First-principles data

compound, symmetry, system, functional, remark, result
ZrCo2Al, "Pm-3m, no. 221", -, WC, -, N(E) within ~0.4 eV of E_F 0.733 states/eV per atom; spin polarisation near the Fermi level 9.44 %; maximum local spin moment 0.551 μ_B
Ti8FeCo7, Fd-3m, far pair, r2SCAN meta-GGA, -, N(E) within ~0.4 eV of E_F 0.575 states/eV per atom; spin polarisation near the Fermi level 60.73 %; total spin magnetic moment of the cell 12.35 μ_B; maximum local spin moment 1.442 μ_B; energy change ΔE on forming the pair from isolated defects 0.023 eV
PuZn2, "Fd-3m, no. 227", -, DFT-LDA, -, N(E) within ~0.4 eV of E_F 1.813 states/eV per atom; spin polarisation near the Fermi level 68.50 %; maximum local spin moment 4.941 μ_B
Nb2Pd9Zn, "P4/mmm, no. 123", "neutral point defect Vac_Pd (site 2 of 4), 24-atom host supercell", HSEsol, "doubtful: the average over energy may be far from the value at the Fermi level itself, and can even change the other way", N(E) within ~0.4 eV of E_F 0.375 states/eV per atom
Zr4V4Sn3Ge, I4mm, -, r2SCAN meta-GGA, -, N(E) within ~0.4 eV of E_F 0.534 states/eV per atom; G_VRH 37.30 GPa; VRH-averaged elastic modulus E 102.3 GPa; maximum phonon frequency at Γ (simulation cell) 284.2 cm-1; energy relative to the composition-weighted average of ZrVSn and ZrVGe in their P4/nmm forms 16.11 meV per atom; Poisson's ratio (Hill) 0.372
CaCuO2, "P4/mmm, no. 123", "neutral point defect O_i, 32-atom host supercell", GGA-PBEsol, -, N(E) within ~0.4 eV of E_F 0.239 states/eV per atom
Sc4BiSe3, "Pmmm, no. 47", "neutral point defect Bi_Se (site 1 of 2), 32-atom host supercell", GGA-PBEsol, -, N(E) within ~0.4 eV of E_F 0.532 states/eV per atom
YTiAu6, P1, P1 order with 50% unlike pairs, r2SCAN meta-GGA, -, N(E) within ~0.4 eV of E_F 0.497 states/eV per atom; ΔE vs. Pmm2 order 4.805 meV per atom